Crystal	Space group	Theory	Elastic constant (C45) [GPa]	Elastic constant (C46) [GPa]	Elastic constant (C56) [GPa]
triclinic C5H10N3O4P	P-1, No. 2	r²SCAN+rVV10	1.6	0.9	2.8